## ErAlSi in No. 63
r²SCAN results
volume of the unit cell (12 atoms): 227.8 Å³

## AgTl2AlF6 in No. 225
r²SCAN results
volume of the unit cell: 609.4 Å³
number of atoms in the cell: 40
volume per atom: 15.24 Å³

## PbMgSnS3 in No. 156
vdW-DF2 results
volume of the unit cell: 151.0 Å³
number of formula units Z: 1

## SrMg3SnN4 in No. 8
PBEsol results
volume of the unit cell: 253.2 Å³
number of formula units Z: 2

## CsCl-type CaCd
PBE results
volume of the conventional unit cell: 56.88 Å³
number of formula units Z: 1

## ZrIr7 in No. 225
rVV10 results
cell volume V: 495.2 Å³
number of atoms in the cell: 32

## SnSb7 in No. 160
SCAN results
cell volume V (hexagonal axes): 706.1 Å³
number of atoms in the cell: 24

## RbIn3 in I-4m2
PBEsol results
cell volume: 821.2 Å³
number of atoms in the cell: 24
volume per atom: 34.21 Å³

## ScSbO4 in No. 65
LDA results
cell volume: 140.7 Å³
number of formula units Z: 2

## Bi2OS2 in P4/nmm
LDA results
volume of the conventional unit cell: 213.3 Å³
number of formula units Z: 2
volume per atom: 21.33 Å³

## tin(IV) fluoride in No. 139
PBE results
cell volume (Z = 2): 153.4 Å³

## Mg3Ag4Al in No. 139
r²SCAN results
unit cell volume (Z = 2): 278.6 Å³

## GeSn2C3 in P3m1
rev-vdW-DF2 results
unit cell volume: 91.85 Å³
number of formula units Z: 1

## Ca8N2P2TeSe in No. 38
r²SCAN results
unit cell volume: 656.6 Å³
number of formula units Z: 2

## Cu3Bi in Fm-3m
r²SCAN results
volume of the conventional unit cell: 255.1 Å³
number of formula units Z: 4

## IrAl7 in No. 47
r²SCAN results
unit cell volume: 121.1 Å³
number of atoms in the cell: 8

## HfTiC2 in No. 166
MACE-MPA-0 (machine-learned potential) results
unit cell volume (hexagonal axes): 137.5 Å³
number of atoms in the cell: 12

## Ti6ZnGa in No. 200
HSE06 results
volume of the unit cell: 128.7 Å³
number of atoms in the cell: 8

## TiV2Mo3B4 in No. 38
r²SCAN results
unit cell volume (Z = 2): 215.6 Å³

## NaNbS2 in No. 194
WC results
unit-cell volume: 141.8 Å³
number of formula units Z: 2

## GaAl3As2Sb2 in Pm
PET-OMAD-S+D3(BJ) (machine-learned potential) results
unit-cell volume: 199.1 Å³
number of formula units Z: 1

## MgPb4S4Se in C2/m
MACE-MPA-0 (machine-learned potential) results
conventional cell volume: 523.2 Å³
number of atoms in the cell: 20

## Ge4Se3S in No. 160
r²SCAN+rVV10 results
unit cell volume (hexagonal axes, 24 atoms): 538.6 Å³
volume per atom: 22.44 Å³

## AgCd in R3
r²SCAN results
unit cell volume (hexagonal axes, 60 atoms): 1146 Å³